Q: What does r²SCAN+rVV10 give for RuNiLaSi2 (I-4m2)?
A: The cell volume (Z = 2) is 168.9 Å³.

Task: estimate the r²SCAN+D3 result for HgSO4 (Pmn21).
Answer: cell volume (12 atoms) 151.8 Å³

Q: What does r²SCAN+rVV10 give for Sn2SiO4 (P2)?
A: The cell volume is 953.8 Å³ and the number of formula units Z is 9.

Task: estimate the r²SCANh result for W6NbMnSr24N32 (Cm).
Answer: cell volume 2459 Å³ and number of formula units Z 2

Q: What does LDA give for PtSi2 (Fm-3m)?
A: The cell volume is 188.7 Å³ and the number of atoms in the cell is 12.

Q: What does r2SCAN give for PbCe2H2 (I4/mmm)?
A: The cell volume (10 atoms) is 199.1 Å³ and the volume per atom is 19.91 Å³.

Q: What does r²SCAN+rVV10 give for Ni2YSi2 (I4/mmm)?
A: The cell volume is 146.8 Å³ and the number of formula units Z is 2.

Task: estimate the r2SCAN result for Co3SrO4 (Cmmm).
Answer: cell volume (16 atoms) 209.1 Å³